* Al₃Ni₅ (space group Im3̄m): PBEsol+DMFT Sommerfeld parameter γ 11.464 mJ/(mol K²)
* Sc7In (space group Fm-3m): PBEsol min. optical phonon freq. at Γ (imag. as negative) 85.62 cm⁻¹, mean linear expansion coefficient α at room temperature 10.65 ppm/K, Gruneisen gamma at room temperature 1.079, constant-pressure heat capacity (Cp) at room temperature 201.36 J/(mol K), third-law entropy at 298.15 K 291.84 J/(mol K)
* ordered In₀.₅Ga₀.₅N (space group Cm): r²SCAN mean linear expansion coefficient α at room temperature 3.734 ppm/K, Gruneisen gamma at room temperature 0.790, constant-pressure heat capacity (Cp) at room temperature 37.40 J/(mol K), third-law entropy at 298.15 K 38.96 J/(mol K)
* CaCoO₈P₂Sr (space group P1̄): r2SCAN+U Cv(50 K) 39 J/(mol K), Cv(100 K) 100 J/(mol K), Cv(200 K) 178 J/(mol K), Cv(298 K) 224 J/(mol K), Cv(600 K) 286 J/(mol K), Cv(1000 K) 308 J/(mol K)
* Ni₂P₂Tb(100) slab (space group I4/mmm), 7.7 Å film: PBEsol+DMFT Sommerfeld parameter γ 4.900 mJ/(mol K²)
* AuF₃Sn (space group P1̄): PET-MAD, harmonic, at constant volume, on a structure that the potential relaxed and DFT didn't harmonic heat capacity at 298 K by a learned potential 110.0 J/(mol K)
* As₄Ca₃Si₂ (space group C2/c): r²SCAN Cv(50 K) 57.6 J/(mol K), Cv(100 K) 131.4 J/(mol K), Cv(200 K) 187.2 J/(mol K), Cv(298 K) 205.2 J/(mol K), Cv(600 K) 219.6 J/(mol K), Cv(1000 K) 222.3 J/(mol K)
* CrV₃W₂ (space group Cmmm): r²SCAN energy above hull (E_hull) 41 meV/atom, cohesive energy 5.59 eV per atom, D(EF) 0.78 per eV per atom, bare linear specific-heat coefficient γb 11.10 mJ/(mol K²), ρ 11.35 g cm⁻³, formation energy with SOC -0.010 eV per atom